{"formula": "Y3PdAl3Ge2", "sg": "No. 189", "xc": "r2SCAN+SOC", "unit cell volume [Å³]": 178.5, "number of formula units Z": 1}
{"formula": "Ba4Sr3Ca2", "sg": "No. 12", "xc": "PET-MAD-S 1.6 (machine-learned potential)", "unit cell volume [Å³]": 1001, "number of formula units Z": 2, "volume per atom [Å³]": 55.63}